Computed values

Compound & Symmetry & Case & Functional & Remark & Result & experiment \\
\hline
half-Heusler CoSnTa & - & H$_{i}$ center, growth conditions giving the lowest defect formation energy & r2SCAN with HSE06 band edges & - & midgap formation energy 0.92 eV & - \\
cinnabar (mercury sulfide) & - & under an applied pressure of 0.5 GPa & HSE06+D3 & - & lattice parameter along the a axis 4.225 angstrom; cell length c 9.554 angstrom; theoretical density 7.847 g/cm3; average nearest-neighbor distance 2.371 angstrom; distance from sulfur to the closest atom in its first coordination shell 2.371 angstrom; maximum first-shell bond length around sulfur 2.371 angstrom & HgS (alpha, P3121) at ambient pressure: density = 8.1 g/cm³ (298 K); HgS (cinnabar, P3121) at ambient pressure: a = 4.14, c = 9.49 Å \\
Cd$_2$S$_5$Te$_3$Zn$_6$ & P3m1, #156 & In$_{Zn}$ center (site 5 of 6), 1 in every 18 substituted & LDA & doubtful: it includes the strain energy of another functional's geometry & substitution energy 1.6 eV & - \\
1T-niobium ditelluride & - & - & r2SCAN+rVV10 & the magnetic order is undecided & maximum atomic magnetic moment μ$_{max}$ 0.21 Bohr magnetons; μ$_{0M}$ 0.00 T; absolute value of the spin polarization at E$_F$ 0.00 %; min(E$_{non}$-FM) − E$_{FM}$ -2 meV per magnetic atom & - \\